{"compound": "Ba2CrH6", "space_group": "Fm-3m", "method": "DFT (r2SCAN)", "5d-projected local density of states at the Fermi level per eV per barium atom": 0.48, "3d-projected local density of states at the Fermi level per eV per chromium atom": 1.40, "1s-projected local density of states at the Fermi level per eV per hydrogen atom": 0.021}
{"compound": "CrB-type NiB", "system": "300 K", "method": "DFT (r2SCAN)", "remark": "metallic, and in good metals electrons carry most of the heat; the lattice part leaves out scattering by electrons, so may be too high", "κ_e (Wiedemann–Franz, 300 K) [W m⁻¹ K⁻¹]": 75, "lattice contribution to the thermal conductivity [W m⁻¹ K⁻¹]": 24, "isotopically pure κ_ph [W m⁻¹ K⁻¹]": 26, "κ_ph with boundary scattering for 100 nm grains [W m⁻¹ K⁻¹]": 15, "lattice component of thermal diffusivity [mm²/s]": 6.1, "C_V per unit volume [MJ/(m³ K)]": 3.89, "heat-capacity-weighted anharmonic linewidth (% of frequency)": 0.94, "experiment": "thermal conductivity = 21.9 W/(m K)"}
{"compound": "C7H4CuN4O3", "space_group": "P-1", "method": "r²SCAN+rVV10 shifted to the HSE06 gap", "n (λ = 589 nm, E at 16° to a)": 1.57, "589 nm refractive index for polarization 29° off the c-axis": 1.92, "RI at 589 nm (vibration direction 29° from b)": 2.12}
{"compound": "MgMo2O2(PO4)2", "space_group": "P1", "method": "r²SCAN+U", "energy above hull (E_hull) [meV/atom]": 38, "density [g cm⁻³]": 3.87}
{"compound": "K4Be3O5", "space_group": "C2/c", "method": "DFT (r2SCAN)", "C46 [GPa]": 6.7}
{"compound": "C4H8ClCuOS", "space_group": "P21/c", "method": "r²SCAN+rVV10 shifted to the HSE06 gap", "direct absorption edge (α = 1 μm⁻¹) [eV]": 4.74, "computed optical absorption onset relative to E_g [eV]": 0.08, "direct absorption edge (α = 10 μm⁻¹) [eV]": 5.12, "coefficient of direct absorption for 589 nm light [per μm]": 0.00, "photovoltaic efficiency limit of a 0.5 μm film from direct optical transitions [%]": 0.0}
{"compound": "Ca3AsBr3", "space_group": "Pm-3m", "system": "holes", "method": "HSE06 + SOC", "Seebeck coefficient at 900 K and a carrier concentration of 1e+18 cm⁻³ [μV/K]": 621, "Seebeck coefficient at 900 K and a carrier concentration of 1e+19 cm⁻³ [μV/K]": 424, "Seebeck coefficient at 900 K and a carrier concentration of 1e+20 cm⁻³ [μV/K]": 237, "Seebeck coefficient at 900 K and a carrier concentration of 1e+21 cm⁻³ [μV/K]": 106}
{"compound": "Y3Pd8Cu", "space_group": "R3m", "method": "DFT (r2SCAN)", "principal component of the electric field gradient at the copper site [×10²¹ V/m²]": -1.50, "η of the EFG at Cu": 0.00, "size of the Cu NMR quadrupolar coupling C_Q [MHz]": 7.98, "maximum copper nuclear quadrupole resonance (NQR) frequency [MHz]": 3.99}
{"compound": "Gd6MoO12", "space_group": "R-3", "method": "hybrid DFT (HSE06)", "computed bandgap [eV]": 3.5}
{"compound": "ZrNiRhCu", "space_group": "Pmmm", "method": "DFT (r2SCAN)", "unscreened Drude plasma energy [eV]": 2.76, "minimum principal-axis bare plasma energy ħω_p,min [eV]": 2.62, "lowest plasmon energy ħω_pl [eV]": 14.52, "α_s (opaque sample) [%]": 41, "visible light transmittance of a 10 nm film [%]": 9, "width of the hyperbolic region [eV]": 0.00}
{"compound": "HfPtNiCu", "space_group": "F-43m", "method": "SOGGA", "electronic DOS in a window of about ±0.2 eV centered on the Fermi energy [states/eV per atom]": 0.581, "average Fermi velocity [10⁵ m/s]": 5.160}
{"compound": "AlSbO3", "space_group": "R3m", "method": "M06-HF", "computed bandgap [eV]": 10.7}